Computed values

Task: estimate the r2SCANh result for monoclinic Sr3H2(BH4)2F2 [C2/m].
Answer: cell volume V 1495 Å³ and number of formula units Z 8

Task: estimate the PBEsol result for monoclinic TiAg2In [P2/m].
Answer: cell volume (4 atoms) 71.29 Å³

Task: estimate the r2SCAN+SOC result for tetragonal Th2AsPTe2 [P-4m2].
Answer: unit cell volume (6 atoms) 162.8 Å³ and volume per atom 27.13 Å³

Task: estimate the r²SCAN result for orthorhombic Sr2ZnF6 [Cmce].
Answer: cell volume V 480.2 Å³ and number of atoms in the cell 36

Q: What does PBEsol give for Y4CoIrPd [P2/m]?
A: The volume of the conventional unit cell is 302.5 Å³ and the number of formula units Z is 2.

Q: What does MS-PBEl give for Sr2CuGa3 [P-6m2]?
A: The cell volume (Z = 1) is 152.4 Å³.

Q: What does r2SCAN+rVV10 give for hexagonal Gd6OsBi2 [P-62m]?
A: The unit cell volume (Z = 1) is 253.9 Å³.

Q: What does r²SCAN give for monoclinic GePbN2O [Cm]?
A: The volume of the conventional unit cell (10 atoms) is 168.4 Å³.

Q: What does SCAN+rVV10 give for tetragonal V2Pd [P4/nmm]?
A: The volume of the conventional unit cell (Z = 2) is 81.92 Å³.

Task: estimate the r2SCAN+rVV10 result for monoclinic Cd2AuInSe2S2 [Cm].
Answer: volume of the unit cell 422.9 Å³ and number of formula units Z 2

Q: What does r²SCAN give for triclinic InNbO3 [P-1]?
A: The unit cell volume is 170.6 Å³ and the number of atoms in the cell is 10.

Q: What does vdW-DF-cx give for tetragonal BaNiSn3 [I4mm]?
A: The cell volume (Z = 2) is 250.0 Å³ and the volume per atom is 25.00 Å³.

Q: What does PET-OMat-S (machine-learned potential) give for TaNbN2 [P3m1]?
A: The cell volume (4 atoms) is 53.57 Å³.

Q: What does r2SCAN+rVV10 give for hexagonal ZrNiGe [P6_3mc]?
A: The volume of the conventional unit cell is 94.35 Å³ and the number of atoms in the cell is 6.

Task: estimate the r2SCAN+D3(BJ) result for trigonal HfW2O8 [P-3m1].
Answer: volume of the conventional unit cell 175.4 Å³ and number of atoms in the cell 11

Q: What does LDA give for orthorhombic Pb2TiHfO6 [Pmm2]?
A: The volume of the unit cell (10 atoms) is 130.0 Å³.

Q: What does rev-vdW-DF2 give for orthorhombic MnTiS2Br2 [Pmm2]?
A: The unit cell volume (Z = 1) is 131.1 Å³ and the volume per atom is 21.86 Å³.

Task: estimate the r2SCAN+D3(BJ) result for tetragonal Rb2CaMgSb2 [P-4m2].
Answer: volume of the conventional unit cell (Z = 1) 218.8 Å³

Task: estimate the HSEsol result for triclinic Ba6Al4(B6O13)(B6O14)(BO3)2 [P-1].
Answer: unit cell volume (Z = 2) 1399 Å³

Task: estimate the PET-MAD-S 1.6 (machine-learned potential) result for trigonal ScAl3N4 [P3m1].
Answer: unit-cell volume 91.02 Å³ and number of formula units Z 1

Task: estimate the PW91 result for tetragonal Sr2HgN2 [I4/mmm].
Answer: conventional cell volume (Z = 2) 203.5 Å³

Task: estimate the LDA result for hexagonal GeSb4Te7.
Answer: unit cell volume (12 atoms) 364.5 Å³

Q: What does r2SCAN+rVV10 give for tetragonal NiSb2Te5 [I4/mmm]?
A: The volume of the conventional unit cell (Z = 2) is 436.3 Å³.

Q: What does PBE give for tetragonal CaTiO2Se [P4/mmm]?
A: The volume of the unit cell (5 atoms) is 80.80 Å³ and the volume per atom is 16.16 Å³.

Task: estimate the PBE+D3(BJ) result for CoVS2Se2 [P-6m2].
Answer: unit-cell volume 104.0 Å³ and number of atoms in the cell 6

Q: What does PET-OMat-S (machine-learned potential) give for tetragonal Sn2SeS [P4/mmm]?
A: The unit cell volume is 105.5 Å³ and the number of formula units Z is 1.

Q: What does r²SCAN give for CaLa2S4 [I-42d]?
A: The unit-cell volume (Z = 4) is 660.0 Å³.

Q: What does PBEsol give for TiTe [P-6m2]?
A: The volume of the unit cell (Z = 1) is 40.81 Å³.

Task: estimate the r²SCAN result for tetragonal CoNi12Ga2Sb [I4/mmm].
Answer: cell volume V 363.2 Å³, number of atoms in the cell 32 and volume per atom 11.35 Å³

Q: What does PBEsol give for monoclinic GaInO3 [C2/m]?
A: The unit cell volume (Z = 4) is 231.6 Å³.

Task: estimate the HSE06 result for hexagonal YRu3AlBi [P-6m2] (remark: doubtful).
Answer: unit cell volume 112.3 Å³ and number of atoms in the cell 6

Q: What does r²SCAN give for tetragonal Pd5ZnSi [P4/mmm]?
A: The volume of the conventional unit cell (Z = 1) is 104.1 Å³.